Calculated properties

[HSE06] P-4m2 AlGaAs2(100) [zincblende (110)]/I-42d CuGaSe2(110) heterointerface (remark: not checked against measurements): Ev(AlGaAs2) - Ev(CuGaSe2) = 0.20 eV, Ec(AlGaAs2) - Ec(CuGaSe2) = 0.59 eV
[r2SCAN] LaCuBN (space group P4/nmm): real part of the relative permittivity at 633 nm = -2.9, imaginary relative permittivity (2nk) at 633 nm = 3.5
[r2SCAN+rVV10] Cs2NaBiBr6 (space group P2_1/c): mean net atomic charge of Cs from Bader analysis = 0.87 e, mean net atomic charge of Na from Bader analysis = 0.87 e, mean net atomic charge of Bi from Bader analysis = 1.55 e, mean net atomic charge of Br from Bader analysis = -0.69 e
[HSE06] PtAg2Sn4 (space group C2/m): formation enthalpy = -0.18 eV per atom